Calculated properties

tetragonal CrCoNi$_{2}$ (P4/mmm, tetragonal) by PBEsol+DMFT → electronic heat capacity coefficient 64.84 mJ/(mol K²)
Zn5TeSe4 (I-4m2) by r²SCAN → heat capacity at 50 K and constant volume 86 J/(mol K), heat capacity at 100 K and constant volume 170 J/(mol K), heat capacity at 200 K and constant volume 224 J/(mol K), heat capacity at 298 K and constant volume 238 J/(mol K), heat capacity at 600 K and constant volume 246 J/(mol K), heat capacity at 1000 K and constant volume 248 J/(mol K)
tetragonal PtPd$_{2}$ (I4/mmm, tetragonal) by PBEsol+DMFT → electronic heat capacity coefficient 13.752 mJ/(mol K²)
tetragonal Sc$_{4}$Ru$_{5}$Sn (P4/mmm, tetragonal) by r²SCAN → energy above the convex hull 45 meV/atom, atomisation energy per atom 5.60 eV per atom, Fermi-level density of states 0.53 per eV per atom, Sommerfeld constant without mass enhancement 12.5 mJ/(mol K²), volumetric mass density 8.18 g/cm³, E$_{form}$ (SOC) -0.509 eV per atom
K2AgGeBr6 (P21/c) by r²SCAN+rVV10 → energy above the convex hull 29 meV/atom, atomisation energy per atom 2.91 eV per atom, Fermi-level density of states 0.18 per eV per atom, Sommerfeld constant without mass enhancement 4.2 mJ/(mol K²), volumetric mass density 4.17 g/cm³
trigonal Ta$_{2}$NbFe$_{8}$Al (P3m1, trigonal) by r²SCAN → energy above the convex hull 41 meV/atom, atomisation energy per atom 5.36 eV per atom, Fermi-level density of states 0.67 per eV per atom, Sommerfeld constant without mass enhancement 19.0 mJ/(mol K²), volumetric mass density 9.70 g/cm³, E$_{form}$ (SOC) -0.093 eV per atom
monoclinic CsSc$_{5}$S$_{8}$ (C2/m, monoclinic) by r²SCAN → heat capacity at 50 K and constant volume 67 J/(mol K), heat capacity at 100 K and constant volume 174 J/(mol K), heat capacity at 200 K and constant volume 281 J/(mol K), heat capacity at 298 K and constant volume 315 J/(mol K), heat capacity at 600 K and constant volume 340 J/(mol K), heat capacity at 1000 K and constant volume 346 J/(mol K)
monoclinic Ca$_{8}$Ir$_{2}$Pd (Cm, monoclinic) by r²SCAN → energy above the convex hull 70 meV/atom, atomisation energy per atom 3.50 eV per atom, Fermi-level density of states 0.62 per eV per atom, Sommerfeld constant without mass enhancement 16.1 mJ/(mol K²), volumetric mass density 4.21 g/cm³, E$_{form}$ (SOC) -0.297 eV per atom
orthorhombic BaCa$_{2}$O$_{3}$ (Pmma, orthorhombic) by PET-MAD, harmonic, at constant volume, on a structure that the potential relaxed and DFT didn't → harmonic heat capacity at 298 K by a learned potential 130.8 J/(mol K)
orthorhombic YZr$_{2}$Sn (Cmcm, orthorhombic) by r²SCAN, harmonic, at constant volume → lattice specific heat at 298 K in the harmonic approximation (r2SCAN) 96.0 J/(mol K)
monoclinic CrP$_{2}$S$_{7}$ (C2, monoclinic) by r²SCAN+rVV10 → heat capacity at 50 K and constant volume 55 J/(mol K), heat capacity at 100 K and constant volume 115 J/(mol K), heat capacity at 200 K and constant volume 182 J/(mol K), heat capacity at 298 K and constant volume 212 J/(mol K), heat capacity at 600 K and constant volume 239 J/(mol K), heat capacity at 1000 K and constant volume 245 J/(mol K)
amorphous CoZrBP (atomic ratio Co:Zr:B:P = 55:15:5:25) by r²SCAN (remark: a learned potential made the glass) → vibrational entropy at 300 K 3.21 k_B per atom, phonon zero-point energy 44.4 meV/atom
orthorhombic AgSe$_{2}$ (Pnnm, orthorhombic) by r²SCAN → phonon entropy at 50 K 24.6 J/(mol K), phonon entropy at 100 K 58.5 J/(mol K), phonon entropy at 200 K 103.2 J/(mol K), phonon entropy at 298 K 131.7 J/(mol K), phonon entropy at 600 K 183.0 J/(mol K), phonon entropy at 1000 K 221.1 J/(mol K)
tetragonal Ca$_{4}$Pt (I4$_{1}$/amd, tetragonal) by r²SCAN → energy above the convex hull 11 meV/atom, atomisation energy per atom 3.31 eV per atom, Fermi-level density of states 0.59 per eV per atom, Sommerfeld constant without mass enhancement 7.00 mJ/(mol K²), volumetric mass density 3.41 g/cm³, E$_{form}$ (SOC) -0.488 eV per atom
hexagonal SrBe$_{4}$ZrO$_{7}$ (P6$_{3}$mc, hexagonal) by r²SCAN, quasi-harmonic to first order, at constant pressure, with the electrons' part, if any → r2SCAN isobaric heat capacity at room temperature 209 J/(mol K)
trigonal Pb$_{2}$Bi$_{2}$Te$_{5}$ (P-3m1, trigonal) by r²SCAN+rVV10 → phonon entropy at 50 K 113.4 J/(mol K), phonon entropy at 100 K 235.8 J/(mol K), phonon entropy at 200 K 380.7 J/(mol K), phonon entropy at 298 K 468.9 J/(mol K), phonon entropy at 600 K 624.6 J/(mol K), phonon entropy at 1000 K 738.9 J/(mol K)